Formula, Space group, Functional, Result
K2Ac3Te4, P-3m1, r2SCAN+rVV10, calculated E_gap 0.00 eV
GaMo4Se8, R3m, DFT-PBE, maximum on-site magnetic moment 0.19 μB; Js 0.04 T; magnetic energy difference ΔE = E_other − EFM (lowest-energy other order) 1 meV per magnetic atom